Computed values

Within r2SCAN meta-GGA, YSc$_{3}$AlGaN$_{6}$ in C2 is found to have a unit cell volume (24 atoms) of 272.5 Å³. Within r2SCAN meta-GGA, Bi2O3 in P-421c is found to have a conventional cell volume of 348.6 Å³ and a number of atoms in the cell of 20. Within r2SCAN meta-GGA, Cd$_{2}$SnSSe$_{2}$ in P$\bar{3}$m1 is found to have a cell volume of 141.1 Å³, a number of atoms in the cell of 6 and a volume per atom of 23.52 Å³. germanium telluride in R$\bar{3}$m was studied in r2SCAN+rVV10, where its volume of the conventional unit cell (hexagonal axes) equals 341.3 Å³ and its number of formula units Z equals 6. Within MACE-MPA-0 (machine-learned potential), Sc$_{4}$SnTe$_{3}$ in Pm$\bar{3}$m is found to have a unit cell volume of 204.2 Å³, a number of atoms in the cell of 8 and a volume per atom of 25.53 Å³. Cu2TiF6 in P-31m was studied in HSE06 hybrid DFT, where its unit-cell volume equals 111.1 Å³, its number of atoms in the cell equals 9 and its volume per atom equals 12.34 Å³. Within DFT (PBEsol), FeRhO4 in I41md is found to have a unit cell volume of 226.4 Å³ and a number of atoms in the cell of 24. CoRuO$_{4}$ in Pnc2 was studied in r2SCAN+U, where its unit cell volume (12 atoms) equals 122.0 Å³.